Calculated properties

Formula, Space group, System, Theory, Remark, Result
Sr2Fe2CP2, "C2/m, monoclinic", -, MS-B86bl, doubtful: it includes the strain energy of another functional's geometry, enthalpy of formation -0.5 eV/atom
Mo2TeS3, "P3m1, trigonal", -, DFT (r2SCAN), -, one-dimensional root-mean-square displacement of sulfur at 0 K 4.5 pm; one-dimensional root-mean-square displacement of sulfur at 300 K 7.7 pm; one-dimensional root-mean-square displacement of molybdenum at 0 K 3.2 pm; one-dimensional root-mean-square displacement of molybdenum at 300 K 6.7 pm; one-dimensional root-mean-square displacement of tellurium at 0 K 3.3 pm; one-dimensional root-mean-square displacement of tellurium at 300 K 7.4 pm
ScTi3N4, "Cmmm, orthorhombic", -, DFT (r2SCAN), -, crystal density 5.14 g cm⁻³; energy above the convex hull of competing phases 11 meV atom⁻¹; cohesive energy of the solid 6.65 eV/atom; N(E_F) 0.38 per eV per atom
CaTi2SnO6, Amm2, -, r²SCANh, -, net magnetization 0.0 μB/atom
PdPtBi6, "R-3, rhombohedral", -, r²SCAN+rVV10, -, Im ε_inter at ħω = 0.5 eV 138; Im ε_inter at ħω = 0.75 eV 92; Im ε_inter at ħω = 1 eV 68; Im ε_inter at ħω = 1.25 eV 53; Im ε_inter at ħω = 1.5 eV 41; Im ε_inter at ħω = 2 eV 21
La6ZnGe2S14, "P3, trigonal", holes, HSE06 + spin-orbit coupling, -, Seebeck coefficient S at T = 300 K and doping concentration 1e+18 cm⁻³ 489 μV/K; Seebeck coefficient S at T = 300 K and doping concentration 1e+19 cm⁻³ 295 μV/K; Seebeck coefficient S at T = 300 K and doping concentration 1e+20 cm⁻³ 135 μV/K; Seebeck coefficient S at T = 300 K and doping concentration 1e+21 cm⁻³ 60 μV/K
YAlF6, "Fm-3m, cubic", -, DFT (r2SCAN), -, enthalpy of formation -4.1 eV/atom
Pt2Al, "Pnma, orthorhombic", -, MN12-SX, -, theoretical electronic band gap 0.0 eV